Computed values

Ru$_{4}$Ag$_{2}$Cu$_{5}$Ni (Cm, monoclinic) / PBEsol+DMFT / electronic heat capacity coefficient γ 58.85 mJ/(mol K²)
TiV$_{3}$Sn$_{2}$Ge$_{2}$ (P3m1, trigonal) / PBEsol+DMFT / electronic heat capacity coefficient γ 19.456 mJ/(mol K²)
ordered W$_{0.5}$Mo$_{0.5}$GeSi (Amm2, orthorhombic) / PBEsol+DMFT / electronic heat capacity coefficient γ 0.702 mJ/(mol K²)
Y$_{2}$OsNiSi$_{4}$ (Pm, monoclinic) / PBEsol+DMFT / electronic heat capacity coefficient γ 9.488 mJ/(mol K²)
CuNb$_{2}$Se$_{6}$ (C2/m, monoclinic) / PBEsol+DMFT / electronic heat capacity coefficient γ 10.035 mJ/(mol K²)
Ti6CoCu5 (C2/m), (001) surface, 6.3 Å film / PBEsol+DMFT / electronic heat capacity coefficient γ 78.88 mJ/(mol K²)
NiIn$_{4}$ (Pm$\bar{3}$m, cubic) / PBEsol+DMFT / electronic heat capacity coefficient γ 7.655 mJ/(mol K²)
beta1-trinickel silicide (Ni3Si), (110) in-plane biaxial strain of -2% / PBEsol+DMFT / electronic heat capacity coefficient γ 6.360 mJ/(mol K²)